Crystal & Space group & Theory & Conventional cell volume [Å³] & Number of formula units Z \\
\hline
AuRbS2 & P4/mbm & PET-OMat-S (machine-learned potential) & 223.9 & 2 \\
ZnAg2SiTe4 & I-42m & DFT-PBEsol & 464.9 & 2 \\